Q: What does N12 give for Cd2S2Te3Zn3 (R3m) (at a pressure of 0.5 GPa)?
A: The calculated bandgap energy is 0.27 eV.